First-principles data

r2SCAN shifted to the HSE06 gap predicts that SmMoO$_{4}$F (P2$_{1}$/c) has a long-wavelength refractive index of 1.94, a high-frequency dielectric constant of 3.75, a n at 589 nm of 1.98, a long-wavelength Δn of 0.059, a refractive-index anisotropy at 589 nm of 0.065 and an Abbe value of 32.

r2SCAN shifted to the HSE06 gap gives CsY(NH2)4 (C2/c) a long-wavelength refractive index of 1.65, a high-frequency dielectric constant of 2.71, a n at 589 nm of 1.67, a long-wavelength Δn of 0.031, a refractive-index anisotropy at 589 nm of 0.040 and an Abbe value of 33.

r2SCAN+rVV10 shifted to the HSE06 gap gives CsKCaI4 (I4mm) a long-wavelength refractive index of 1.77, a high-frequency dielectric constant of 3.14, a n at 589 nm of 1.82, a long-wavelength Δn of 0.007, a refractive-index anisotropy at 589 nm of 0.007 and an Abbe value of 25.

r2SCAN shifted to the HSE06 gap predicts that NdPS (Pnma) has a long-wavelength refractive index of 3.09, a high-frequency dielectric constant of 9.58, a n at 589 nm of 3.40, a long-wavelength Δn of 0.158, a refractive-index anisotropy at 589 nm of 0.501 and a direct absorption onset at α = 1 μm⁻¹ of 1.45 eV.

r2SCAN shifted to the HSE06 gap predicts that RbAgRe$_{2}$O$_{8}$ (C2/m) has a long-wavelength refractive index of 1.90, a high-frequency dielectric constant of 3.61, a n at 589 nm of 1.95, a long-wavelength Δn of 0.066, a refractive-index anisotropy at 589 nm of 0.082 and an Abbe value of 27.

r2SCAN shifted to the HSE06 gap gives Cs$_{2}$TcF$_{6}$ (P-3m1) a long-wavelength refractive index of 1.57, a high-frequency dielectric constant of 2.46, a n at 589 nm of 1.58, a long-wavelength Δn of 0.019, a refractive-index anisotropy at 589 nm of 0.020 and an Abbe value of 64.

r2SCAN+rVV10 shifted to the HSE06 gap predicts that K$_{2}$TiSeS$_{2}$ (Cmcm) has a long-wavelength refractive index of 2.33, a high-frequency dielectric constant of 5.44, a n at 589 nm of 2.88, a long-wavelength Δn of 0.324, a refractive-index anisotropy at 589 nm of 1.215 and a direct absorption onset at α = 1 μm⁻¹ of 1.90 eV.

r2SCAN+U shifted to the HSE06 gap gives olivine-type CaMnGeO$_{4}$ a long-wavelength refractive index of 1.78, a high-frequency dielectric constant of 3.16, a n at 589 nm of 1.80, a long-wavelength Δn of 0.058, a refractive-index anisotropy at 589 nm of 0.063 and an Abbe value of 39.

r2SCAN shifted to the HSE06 gap predicts that Gd$_{3}$CmZr$_{4}$O$_{14}$ (R-3m) has a long-wavelength refractive index of 2.04, a high-frequency dielectric constant of 4.15, a n at 589 nm of 2.07, a long-wavelength Δn of 0.001, a refractive-index anisotropy at 589 nm of 0.002 and an Abbe value of 41.

r2SCAN shifted to the HSE06 gap+SOC predicts that Cs$_{2}$PdAt$_{2}$Cl$_{4}$ (I4/mmm) has a long-wavelength refractive index of 2.67, a high-frequency dielectric constant of 7.15, a long-wavelength Δn of 1.266, a refractive-index anisotropy at 589 nm of 0.150, a direct absorption onset at α = 1 μm⁻¹ of 1.20 eV and a computed onset–gap separation (E$_{onset}$ − E$_{gap}$) of 0.31 eV.

r2SCAN shifted to the HSE06 gap predicts that Li$_{3}$Y(BO$_{3}$)$_{2}$ (P2$_{1}$/c) has a long-wavelength refractive index of 1.65, a high-frequency dielectric constant of 2.72, a n at 589 nm of 1.66, a long-wavelength Δn of 0.047, a refractive-index anisotropy at 589 nm of 0.048 and an Abbe value of 65.

r2SCAN shifted to the HSE06 gap predicts that Cs3NbF8 (P63mc) has a long-wavelength refractive index of 1.54, a high-frequency dielectric constant of 2.37, a n at 589 nm of 1.55, a long-wavelength Δn of 0.009, a refractive-index anisotropy at 589 nm of 0.009 and an Abbe value of 67.

r2SCAN shifted to the HSE06 gap gives ScInS$_{2}$ (R3m) a long-wavelength refractive index of 3.04, a high-frequency dielectric constant of 9.25, a n at 589 nm of 3.76, a long-wavelength Δn of 0.087, a refractive-index anisotropy at 589 nm of 0.063 and a direct absorption onset at α = 1 μm⁻¹ of 2.22 eV.

r2SCAN+rVV10 shifted to the HSE06 gap gives Ta$_{2}$Mo$_{2}$O$_{11}$ (R-3m) a long-wavelength refractive index of 2.07, a high-frequency dielectric constant of 4.29, a n at 589 nm of 2.14, a long-wavelength Δn of 0.022, a refractive-index anisotropy at 589 nm of 0.023 and an Abbe value of 22.

r2SCAN+rVV10 shifted to the HSE06 gap predicts that C2H6O6Zn (P21/c) has a long-wavelength refractive index of 1.55, a high-frequency dielectric constant of 2.40, a n at 589 nm of 1.56, a long-wavelength Δn of 0.074, a refractive-index anisotropy at 589 nm of 0.079 and an Abbe value of 65.

r2SCAN+rVV10 shifted to the HSE06 gap gives pyridine iodine monochloride (P-1) a long-wavelength refractive index of 1.89, a high-frequency dielectric constant of 3.57, a n at 589 nm of 1.99, a long-wavelength Δn of 0.376, a refractive-index anisotropy at 589 nm of 0.456 and a direct absorption onset at α = 1 μm⁻¹ of 2.54 eV.